First-principles data

## In₃UBr₆ (space group P2₁/c)
r²SCAN+U results
hull distance: 27 meV atom⁻¹
calculated density: 4.75 g/cm3

## Sr₂ZrVO₆ (space group P1̄)
r²SCAN+U results
hull distance: 21 meV atom⁻¹
calculated density: 5.41 g/cm3

## Ba₂CrO₄ (space group P2₁/m)
r²SCAN+U results
hull distance: 76 meV atom⁻¹
calculated density: 5.40 g/cm3

## ordered Rb₀.₅K₁.₅TeO₃ (space group P3̄)
r2SCAN results
hull distance: 6 meV atom⁻¹
E_coh: 3.70 eV atom⁻¹
calculated density: 3.63 g/cm3
E_form (SOC): -1.618 eV atom⁻¹

## PtSiSb (space group Pbca)
r2SCAN results
hull distance: 0.0 meV atom⁻¹
E_coh: 4.82 eV atom⁻¹
calculated density: 9.79 g/cm3
E_form (SOC): -0.507 eV atom⁻¹

## Ba₄PuCl₁₀ (space group I4/m)
r²SCAN+rVV10 results
hull distance: 29 meV atom⁻¹
E_coh: 4.58 eV atom⁻¹
calculated density: 4.08 g/cm3
E_form (SOC): -2.820 eV atom⁻¹

## CuAsF6 (space group P-31c)
r2SCAN results
hull distance: 96 meV atom⁻¹
E_coh: 3.52 eV atom⁻¹
calculated density: 4.15 g/cm3

## C₈H₁₄O₁₀S₂ (space group P2₁)
r²SCAN+rVV10 results
hull distance: 223 meV atom⁻¹
E_coh: 4.41 eV atom⁻¹
calculated density: 1.79 g/cm3

## Ag₈GeS₆ (space group Pmn2₁)
r2SCAN results
hull distance: 0.0 meV atom⁻¹
E_coh: 3.20 eV atom⁻¹
calculated density: 6.19 g/cm3
experiment: Ag8GeS6 (α, orthorhombic, Pna21): density 6.21 g/cm³ (experimental)

## Rb₂MoBrCl₆ (space group P1)
r²SCAN+U+rVV10 results
hull distance: 141 meV atom⁻¹
calculated density: 2.98 g/cm3

## Yb₄YO(BO₃)₃ (space group Cm)
r2SCAN results
hull distance: 51 meV atom⁻¹
E_coh: 6.44 eV atom⁻¹
calculated density: 7.17 g/cm3
E_form (SOC): -3.133 eV atom⁻¹

## NaSnVO₅ (space group C2/c)
r2SCAN results
hull distance: 21 meV atom⁻¹
E_coh: 5.15 eV atom⁻¹
calculated density: 4.29 g/cm3
E_form (SOC): -2.241 eV atom⁻¹

## LuPSe₄ (space group P1̄)
r²SCAN+rVV10 results
hull distance: 0.0 meV atom⁻¹
E_coh: 4.08 eV atom⁻¹
calculated density: 5.50 g/cm3

## Na₆O(SeO₄)₂ (space group Fm3̄m)
r2SCAN results
hull distance: 14 meV atom⁻¹
E_coh: 3.65 eV atom⁻¹
calculated density: 3.02 g/cm3

## BaCrSbO6 (space group P312)
r²SCAN+U results
hull distance: 173 meV atom⁻¹
calculated density: 5.11 g/cm3
E_form (SOC): -2.107 eV atom⁻¹

## Cs₂B₄O₅(OH)₄·H₂O (space group P1̄)
r2SCAN results
hull distance: 0.0 meV atom⁻¹
E_coh: 5.07 eV atom⁻¹
calculated density: 3.05 g/cm3

## RbSn₂Br₅ (space group I4/mcm)
r²SCAN+rVV10 results
hull distance: 0.0 meV atom⁻¹
E_coh: 3.06 eV atom⁻¹
calculated density: 4.71 g/cm3
E_form (SOC): -1.152 eV atom⁻¹

## Tl3ScSb2Se6 (space group C2/m)
r²SCAN+rVV10 results
hull distance: 1 meV atom⁻¹
E_coh: 3.50 eV atom⁻¹
calculated density: 6.94 g/cm3
E_form (SOC): -0.706 eV atom⁻¹

## RbInH₄ (space group I4₁/a)
r2SCAN results
hull distance: 33 meV atom⁻¹
E_coh: 2.21 eV atom⁻¹
calculated density: 3.04 g/cm3

## Ca₃Se₂S (space group Immm)
r²SCAN+rVV10 results
hull distance: 8 meV atom⁻¹
E_coh: 4.90 eV atom⁻¹
calculated density: 3.46 g/cm3

## SrGaUO₅ (space group C2/c)
r²SCAN+U results
hull distance: 20 meV atom⁻¹
calculated density: 6.41 g/cm3

## UMoO₅ (space group Pcca)
r²SCAN+U results
hull distance: 0.0 meV atom⁻¹
calculated density: 7.02 g/cm3

## Ba₅PdP (space group P2₁/m)
r²SCAN+rVV10 results
hull distance: 52 meV atom⁻¹
E_coh: 3.32 eV atom⁻¹
calculated density: 4.15 g/cm3

## RbMgCoCl₅ (space group C2/c)
r²SCAN+U+rVV10 results
hull distance: 44 meV atom⁻¹
calculated density: 2.77 g/cm3